Computed values

At the r2SCAN level, AgCuZrS3 (space group Cmcm) shows a gap slope with pressure of 17.2 meV/GPa, a calculated gap slope with log volume of -1.08 eV, a calculated least direct gap slope with log volume of -0.67 eV and a hydrostatic bulk modulus of 62.6 GPa.